GGA-PBE gives SiTiN2 [R-3m] a unit cell volume (hexagonal axes) of 104.0 Å³, a number of formula units Z of 3 and a volume per atom of 8.671 Å³.

GGA-PBE predicts that Ta2 Zr1 [Fd-3m] has a unit cell volume (Z = 8) of 488.5 Å³ and a volume per atom of 20.35 Å³.

r²SCAN+U+rVV10 predicts that O12 Sb2 W3 [P6_3] has a volume of the conventional unit cell (34 atoms) of 559.6 Å³ and a volume per atom of 16.46 Å³.

r2SCAN meta-GGA gives F4 Mg1 Sn1 [P-1] a cell volume (Z = 2) of 160.3 Å³ and a volume per atom of 13.36 Å³.